Simulation summary

Pn-3m Cu2O(111) on R-3m RbSmO2(0001) by r2SCAN+rVV10 with HSE06 band edges (remark: 4f levels left out) => valence-band offset (Cu2O minus RbSmO2) -0.662 eV, conduction-band offset (Cu2O minus RbSmO2) -3.59 eV
tetragonal ZnSnAs2 (110)/tetragonal InGaAs2 (112) [zincblende (110)] interface, fit 2 by r2SCAN+rVV10 with HSE06 band edges (remark: not checked against measurements) => valence-band offset (ZnSnAs2 minus InGaAs2) 0.00 eV, conduction-band offset (ZnSnAs2 minus InGaAs2) 0.08 eV
Fd-3m Si(100) on R-3m NaTmS2(10-14) by r2SCAN+rVV10 with HSE06 band edges (remark: 4f levels left out) => valence-band offset (Si minus NaTmS2) 1.86 eV, conduction-band offset (Si minus NaTmS2) -0.19 eV
orthorhombic BeSiN2 (010)/tetragonal Cu2ZnGeSe4 (101) interface by r2SCAN+rVV10 with HSE06 band edges => valence-band offset (BeSiN2 minus Cu2ZnGeSe4) -2.48 eV, conduction-band offset (BeSiN2 minus Cu2ZnGeSe4) 3.22 eV